DFT results

Q: What does r²SCAN+U give for Ba₃FeOsO₇ [Amm2]?
A: The computed band gap is 0.87 eV.

Q: What does HSE06 give for Al(SO₄)F [Pnma]?
A: The energy of formation is -2.28 eV per atom.